Computed values

We ran HSE06 hybrid DFT on a native arsenic interstitial in trigonal SrAs2O6 [P-31m] and found that its charge-state transition level (1-/0) referenced to the VBM is 4.68 eV and its charge-state transition level (1-/0) under the CBM is 0.91 eV.
When interstitial Se in rock-salt MgSe [Fm-3m] is calculated with HSE06 hybrid DFT, the charge-state transition level (1+/2+) referenced to the VBM is 0.42 eV, the charge-state transition level (1+/2+) under the CBM is 2.24 eV, the charge-state transition level (0/1+) referenced to the VBM is 0.82 eV and the charge-state transition level (0/1+) under the CBM is 1.83 eV.
When samarium replacing strontium in tetragonal Sr3Te2S [I4/mmm] (reduced coordinates (0, 0, 0.34), position 4e) is calculated with r2SCAN+rVV10 with HSE06 band edges (remark: further charges may be stable; 4f levels left out), the charge-state transition level (0/1+) referenced to the VBM is 2.48 eV and the charge-state transition level (0/1+) under the CBM is 0.03 eV.
We ran HSE06 hybrid DFT on a native indium interstitial in calcite-type indium borate (remark: further charges may be stable) and found that its charge-state transition level (2+/3+) referenced to the VBM is 3.11 eV, its charge-state transition level (2+/3+) under the CBM is 1.59 eV, its charge-state transition level (1+/2+) referenced to the VBM is 3.18 eV and its charge-state transition level (1+/2+) under the CBM is 1.52 eV.
When hydrogen in an interstitial position in monoclinic Ca3Ga2N4 [C2/c] is calculated with HSE06 hybrid DFT, the charge-state transition level (1-/1+) referenced to the VBM is 2.07 eV and the charge-state transition level (1-/1+) under the CBM is 1.11 eV.
We ran HSE06 hybrid DFT on a selenium vacancy adjacent to chlorine replacing selenium in 2H-tungsten diselenide and found that its charge-state transition level (0/1+) referenced to the VBM is 0.61 eV, its charge-state transition level (0/1+) under the CBM is 0.83 eV, its charge-state transition level (1-/0) referenced to the VBM is 1.21 eV and its charge-state transition level (1-/0) under the CBM is 0.24 eV.
We ran r2SCAN+rVV10 with HSE06 band edges on Ca on La's site in LaPS4 [I41/acd] (site 8a at 0 0.25 0.38) and found that its charge-state transition level (1-/0) referenced to the VBM is 0.81 eV and its charge-state transition level (1-/0) under the CBM is 2.72 eV.
We ran r2SCAN with HSE06 band edges on titanium replacing niobium in monoclinic wolframite scandium niobate (remark: further charges may be stable) and found that its charge-state transition level (1+/3+) referenced to the VBM is 0.80 eV and its charge-state transition level (1+/3+) under the CBM is 4.33 eV.
When sulfur replacing oxygen in orthorhombic bismuth oxyiodate [Pca2_1] (on the 4a site, fractional coordinates 0.15, 0.7, 0.23) is calculated with HSE06 hybrid DFT, the charge-state transition level (2+/4+) referenced to the VBM is 1.34 eV, the charge-state transition level (2+/4+) under the CBM is 2.20 eV, the charge-state transition level (0/2+) referenced to the VBM is 2.04 eV and the charge-state transition level (0/2+) under the CBM is 1.51 eV.
We ran HSE06 hybrid DFT on Ca on Zr's site next to Ga on Zr's site in monoclinic ZrO2 [P21/c] (remark: the host may rearrange around Ca_Zr–Ga_Zr(+1); a lower state of Ca_Zr–Ga_Zr(+1) may be missing; the host may rearrange around Ca_Zr–Ga_Zr(0); a level of Ca_Zr–Ga_Zr may be missing) and found that its charge-state transition level (0/1+) referenced to the VBM is 0.64 eV and its charge-state transition level (0/1+) under the CBM is 4.57 eV.
When lithium in an interstitial position in monoclinic yttrium carbodiimide [C2/m] is calculated with r2SCAN with HSE06 band edges, the charge-state transition level (0/1+) referenced to the VBM is 3.35 eV and the charge-state transition level (0/1+) under the CBM is 0.22 eV.
We ran HSE06 hybrid DFT on interstitial H in ZnC2O4 [P21/c] and found that its charge-state transition level (1-/1+) referenced to the VBM is 3.25 eV and its charge-state transition level (1-/1+) under the CBM is 1.93 eV.
We ran r2SCAN with HSE06 band edges on Si on Al's site in ScAlO3 perovskite [Pnma] (remark: further charges may be stable) and found that its charge-state transition level (0/1+) referenced to the VBM is 5.73 eV and its charge-state transition level (0/1+) under the CBM is 0.84 eV.
We ran r2SCAN with HSE06 band edges on aluminum replacing zirconium in HZO [P-4m2] and found that its charge-state transition level (1-/1+) referenced to the VBM is 1.32 eV and its charge-state transition level (1-/1+) under the CBM is 4.64 eV.
When a native arsenic interstitial in orthorhombic Ca5Sn2As6 [Pbam] is calculated with r2SCAN+rVV10 with HSE06 band edges, the charge-state transition level (1-/0) referenced to the VBM is 0.12 eV and the charge-state transition level (1-/0) under the CBM is 0.68 eV.
We ran DD-RSH-CAM on lithium replacing zinc in tetragonal Zn2SnSe4 [I-4] (on the 2a site, fractional coordinates 0, 0, 0) and found that its charge-state transition level (1-/0) referenced to the VBM is 0.07 eV and its charge-state transition level (1-/0) under the CBM is 2.07 eV.
When a cadmium vacancy in beta-cadmium diphosphide is calculated with HSE06 hybrid DFT (remark: further charges may be stable), the charge-state transition level (1-/0) referenced to the VBM is 0.50 eV, the charge-state transition level (1-/0) under the CBM is 1.64 eV, the charge-state transition level (2-/1-) referenced to the VBM is 0.75 eV and the charge-state transition level (2-/1-) under the CBM is 1.39 eV.
When hydrogen in an interstitial position in orthorhombic GaAlN2 [Pmc2_1] is calculated with r2SCAN with HSE06 band edges, the charge-state transition level (1-/1+) referenced to the VBM is 3.05 eV and the charge-state transition level (1-/1+) under the CBM is 1.33 eV.
We ran r2SCAN+rVV10 with HSE06 band edges on an iodine vacancy in orthorhombic TaI2Cl2 [Immm] (4j site at (0.5, 0, 0.19)) (remark: further charges may be stable) and found that its charge-state transition level (0/1+) referenced to the VBM is 1.52 eV and its charge-state transition level (0/1+) under the CBM is 0.48 eV.
When Mo on V's site in BiZn2VO6 [P-1] is calculated with HSE06 hybrid DFT, the charge-state transition level (0/1+) referenced to the VBM is 3.35 eV and the charge-state transition level (0/1+) under the CBM is 0.70 eV.
We ran DD-RSH-CAM on an oxygen vacancy in triclinic K5Na3Mo4O16 [P1] (on the 1a site, fractional coordinates 0.76, 0.05, 0.67) (remark: further charges may be stable) and found that its charge-state transition level (0/2+) referenced to the VBM is 5.35 eV, its charge-state transition level (0/2+) under the CBM is 3.10 eV, its charge-state transition level (1-/0) referenced to the VBM is 7.64 eV and its charge-state transition level (1-/0) under the CBM is 0.81 eV.
When carbon replacing nitrogen in monoclinic Sr2VN3 [C2/c] (reduced coordinates (0, 0.55, 0.25), position 4e) is calculated with r2SCAN with HSE06 band edges (remark: further charges may be stable), the charge-state transition level (1-/0) referenced to the VBM is 0.83 eV and the charge-state transition level (1-/0) under the CBM is 1.71 eV.
We ran HSE06 hybrid DFT on a praseodymium vacancy in monoclinic Pr4Ga2O9 [P2_1/c] (reduced coordinates (0.17, 0.62, 0.57), position 4e) (remark: further charges may be stable; 4f levels left out) and found that its charge-state transition level (1+/2+) referenced to the VBM is 1.21 eV, its charge-state transition level (1+/2+) under the CBM is 3.94 eV, its charge-state transition level (0/1+) referenced to the VBM is 1.50 eV, its charge-state transition level (0/1+) under the CBM is 3.66 eV, its charge-state transition level (3-/0) referenced to the VBM is 1.82 eV and its charge-state transition level (3-/0) under the CBM is 3.33 eV.
We ran HSE06 hybrid DFT on N on O's site in LiGaSi2O6 [C2/c] (site 8f at 0.11 0.42 0.14) (remark: The perfect crystal gains by a distortion that a defect or a carrier set off in another calculation, so it is probably unstable at 0 K, and these numbers are for the undistorted form) and found that its charge-state transition level (0/1+) referenced to the VBM is 0.92 eV, its charge-state transition level (0/1+) under the CBM is 5.60 eV, its charge-state transition level (1-/0) referenced to the VBM is 2.54 eV and its charge-state transition level (1-/0) under the CBM is 3.97 eV.
When zinc replacing indium in zinc-blende indium phosphide is calculated with HSE06 hybrid DFT, the charge-state transition level (1-/0) referenced to the VBM is 0.04 eV and the charge-state transition level (1-/0) under the CBM is 1.37 eV. Experimentally, InP (F-43m) has a defect level above the valence band of 46.4 meV (for Zn, acceptor, In site) and a defect level above the valence band of 47 meV (for Zn, acceptor, cation site, photoluminescence).
When interstitial H in Tm3B5O12 [Pmna] is calculated with DD-RSH-CAM (remark: 4f levels left out), the charge-state transition level (1-/1+) referenced to the VBM is 6.29 eV and the charge-state transition level (1-/1+) under the CBM is 2.65 eV.
When lanthanum replacing lead in rock-salt lead telluride is calculated with r2SCAN+rVV10 with HSE06 band edges (remark: further charges may be stable), the charge-state transition level (0/1+) referenced to the VBM is 1.15 eV and the charge-state transition level (0/1+) under the CBM is 0.00 eV.
When niobium replacing tungsten in 3R-tungsten disulfide [R3m] is calculated with r2SCAN+rVV10 with HSE06 band edges, the charge-state transition level (1-/0) referenced to the VBM is 0.09 eV and the charge-state transition level (1-/0) under the CBM is 1.51 eV.
When interstitial Ta in ScTaO4 [Pnc2] is calculated with DD-RSH-CAM, the charge-state transition level (1+/2+) referenced to the VBM is 4.97 eV, the charge-state transition level (1+/2+) under the CBM is 1.39 eV, the charge-state transition level (0/1+) referenced to the VBM is 5.08 eV, the charge-state transition level (0/1+) under the CBM is 1.28 eV, the charge-state transition level (1-/0) referenced to the VBM is 5.59 eV and the charge-state transition level (1-/0) under the CBM is 0.77 eV.
When a titanium vacancy in monoclinic BaMg3TiN4 [Cm] is calculated with HSE06 hybrid DFT, the charge-state transition level (1+/2+) referenced to the VBM is 1.39 eV, the charge-state transition level (1+/2+) under the CBM is 1.94 eV, the charge-state transition level (0/1+) referenced to the VBM is 1.54 eV, the charge-state transition level (0/1+) under the CBM is 1.79 eV, the charge-state transition level (2-/0) referenced to the VBM is 1.62 eV and the charge-state transition level (2-/0) under the CBM is 1.71 eV.
When O vacancy in SnB4O7 [Pmn21] (site 4b at 0.14 0.73 0.77) is calculated with r2SCAN with HSE06 band edges (remark: further charges may be stable), the charge-state transition level (0/2+) referenced to the VBM is 2.28 eV and the charge-state transition level (0/2+) under the CBM is 2.51 eV.
We ran r2SCAN with HSE06 band edges on lithium in an interstitial position in hexagonal LaHPo [P-6m2] and found that its charge-state transition level (0/1+) referenced to the VBM is 2.22 eV and its charge-state transition level (0/1+) under the CBM is 0.02 eV.